| crystal | symmetry | functional | result |
|---|---|---|---|
| YNi3Cu2 | P6/mmm | r²SCAN | volume of the unit cell (6 atoms) 81.84 Å³; volume per atom 13.64 Å³ |
| ordered Hf0.5Zr0.25Ti0.25O2 | P-42m | PBE+U | volume of the unit cell (12 atoms) 132.9 Å³; volume per atom 11.07 Å³ |
| TaW4 | I4/mmm | r2SCAN+SOC | volume of the unit cell (Z = 2) 162.6 Å³; volume per atom 16.26 Å³ |
| PbNb2S4 | R-3m | r2SCAN+rVV10 | volume of the unit cell (hexagonal axes, 21 atoms) 434.5 Å³ |
| Hg6SSe2Te3 | P3m1 | LAK | volume of the unit cell (12 atoms) 408.1 Å³; volume per atom 34.01 Å³ |
| RbKCu2Se4 | P4/m | r²SCAN | volume of the unit cell 215.8 Å³; number of formula units Z 1 |
| La2NiO5 | Pc | r2SCAN+U | volume of the unit cell (64 atoms) 845.4 Å³ |
| Pb2HgSSe2 | P3m1 | r²SCAN | volume of the unit cell (6 atoms) 206.8 Å³ |
| Pd3Zn | Pm-3m | r²SCAN | volume of the unit cell 58.08 Å³; number of atoms in the cell 4 |
| C5H4O2N2 | P21/m | r2SCAN+rVV10 | volume of the unit cell 243.6 Å³; number of atoms in the cell 26; volume per atom 9.370 Å³ |
| SrPdPt | Imma | r²SCAN | volume of the unit cell 240.5 Å³; number of formula units Z 4; volume per atom 20.04 Å³ |
| MgZn4HgSe4Te2 | Cm | PBEsol | volume of the unit cell 618.9 Å³; number of formula units Z 2; volume per atom 25.79 Å³ |